formula; symmetry; theory; remark; magnetic moment [μB per formula unit]
Gd2SnI2 (gadolinium tin iodide); P-3m1; r2SCAN+rVV10; -; 0.00
MgB50C2; P-4; r²SCAN; -; 0.00
ScGe3N5; P63/mmc; r²SCAN; -; 0.00
Cs5AsS4F2; Cm; HSEsol; -; 0.00
UZrN2; R-3m; HSE; -; 2.2
FePd; Pm-3m; rSCAN; not the ground state; 3.68
L12 HfPt3; Pm-3m; r²SCAN; -; 0.00
Li3TaO4 (lithium orthotantalate); P2/c; HSE; -; 0.00
V-Pd-In compound V5Pd51In8; I4mm; r²SCAN; the magnetic order is undecided; 2.09
Cs4Mg3Hg3Te8 (cesium magnesium mercury telluride); C2; r2SCAN+rVV10; -; 0.00
Pb-Sn compound Pb2Sn; P-3m1; r²SCAN; -; 0.00
BeH2; I-42d; GGA-PBE; -; 0.00